Calculated properties

| formula | symmetry | system | method | remark | result |
|---|---|---|---|---|---|
| cubic InP | F-43m, no. 216 | (Vac(In)–N(P)) defect complex | HSE | N_P–v_In(+3) can rearrange into a lower defect; the host may rearrange around N_P–v_In(+3); N_P–v_In can rearrange into a lower defect; v_In(0) can rearrange into a lower defect; the host may rearrange around v_In(0); v_In can rearrange into a lower defect | binding energy (positive if they attract) (Fermi level at the valence band's top) 2.03 eV |
| bixbyite In2O3 | - | (Mo(In)–F(O)) defect complex | HSE | - | binding energy (positive if they attract) (F_O(+1) + Mo_In(+3) → F_O–Mo_In(+4)) -1.13 eV; binding energy (positive if they attract) (F_O(+1) + Mo_In(+2) → F_O–Mo_In(+3)) -0.82 eV; binding energy (positive if they attract) (F_O(+1) + Mo_In(+1) → F_O–Mo_In(+2)) -0.48 eV |
| alpha-quartz SiO2 | - | (B(Si)–Al(Si)) defect complex | r²SCAN | - | binding energy (positive if they attract) (Al_Si(-1) + B_Si(0) → Al_Si–B_Si(-1)) 0.55 eV; binding energy (positive if they attract) (Al_Si(-1) + B_Si(-1) → Al_Si–B_Si(-2)) -1.10 eV |
| β-Ga2O3 | C2/m, no. 12 | (Sn(Ga)–C(O)) defect complex | r²SCAN | - | binding energy (positive if they attract) (C_O(0) + Sn_Ga(+1) → C_O–Sn_Ga(+1)) 0.22 eV; binding energy (positive if they attract) (C_O(-2) + Sn_Ga(+1) → C_O–Sn_Ga(-1)) 1.52 eV |
| zircon-type HfSiO4 | - | (Y(Hf)–N(O)) defect complex | HSE | the host may rearrange around N_O–Y_Hf(+1) | binding energy (positive if they attract) (N_O(+2) + Y_Hf(-1) → N_O–Y_Hf(+1)) 0.83 eV |
| HfZrO4 | Pc, no. 7 | (Sc(Hf)–Al(Zr)) defect complex, ordered alloy | HSE | Al_Zr–Sc_Hf(+2) can rearrange into a lower defect; the host may rearrange around Al_Zr–Sc_Hf(+2); Al_Zr–Sc_Hf can rearrange into a lower defect; the host may rearrange around Al_Zr(+1); the host may rearrange around Sc_Hf(+1) | binding energy (positive if they attract) (Fermi level at the host's own trapped hole's level) 1.06 eV |
| Si2N2O | Cmc21 | F on O's site next to N on O's site | HSE | F_O–N_O(-2) has rearranged away from the named sites | binding energy (positive if they attract) (Fermi level at the conduction band's bottom) -0.41 eV |
| periclase (MgO) | - | (Vac(O)–Na(Mg)) defect complex | HSE | - | binding energy (positive if they attract) (Fermi level at the valence band's top) 1.02 eV; binding energy (positive if they attract) (Fermi level at mid-gap) 0.73 eV; binding energy (positive if they attract) (Fermi level at the conduction band's bottom) 0.07 eV; binding energy (positive if they attract) (between neutral defects) 4.23 eV |
| wurtzite ZnO | P63mc | vacancy of O next to a vacancy of O | HSE | v_O–v_O(+4) may not be converged | binding energy (positive if they attract) (Fermi level at the valence band's top) -1.50 eV |
| zinc-blende SiC | - | (H(i)–Vac(Si)) defect complex | HSE | v_Si–H_i can rearrange into a lower defect; v_Si can rearrange into a lower defect | binding energy (positive if they attract) (v_Si(-1) + H_i(+1) → v_Si–H_i(0)) 3.98 eV; binding energy (positive if they attract) (v_Si(0) + H_i(-1) → v_Si–H_i(-1)) 4.54 eV |
| w-AlN | - | (H(i)–Vac(N)) defect complex | HSE | the atom fills the vacancy | binding energy (positive if they attract) (v_N(+1) + H_i(+1) → v_N–H_i(+2)) 1.35 eV |
| monoclinic HfO2 | P21/c | Ba on Hf's site next to a vacancy of O | HSE | the host may rearrange around Ba_Hf–v_O(+2); a lower state of Ba_Hf–v_O(+2) may be missing; the host may rearrange around Ba_Hf(0) | binding energy (positive if they attract) (Ba_Hf(0) + v_O(+2) → Ba_Hf–v_O(+2)) 1.68 eV |
| α-GaN | - | (P(N)–F(N)) defect complex | HSE | - | binding energy (positive if they attract) (Fermi level at the valence band's top) -0.07 eV; binding energy (positive if they attract) (Fermi level at mid-gap) 0.09 eV; binding energy (positive if they attract) (Fermi level at the conduction band's bottom) 0.92 eV; binding energy (positive if they attract) (between neutral defects) 0.92 eV |
| Si-I | - | (Ni(i)–Sn(Si)) defect complex | HSE | - | binding energy (positive if they attract) (Fermi level at the valence band's top) 0.02 eV |
| monoclinic ZrO2 | - | (Sr(Zr)–Nb(Zr)) defect complex | HSE | - | binding energy (positive if they attract) (Nb_Zr(+1) + Sr_Zr(-2) → Nb_Zr–Sr_Zr(-1)) 0.58 eV; binding energy (positive if they attract) (Nb_Zr(0) + Sr_Zr(-2) → Nb_Zr–Sr_Zr(-2)) 0.16 eV; binding energy (positive if they attract) (Nb_Zr(-1) + Sr_Zr(-2) → Nb_Zr–Sr_Zr(-3)) -0.25 eV |
| α-Al2O3 | - | (Ti(Al)–C(Al)) defect complex | HSE | C_Al–Ti_Al(0) has rearranged away from the named sites | binding energy (positive if they attract) (Fermi level at mid-gap) 0.61 eV; binding energy (positive if they attract) (between neutral defects) 1.32 eV |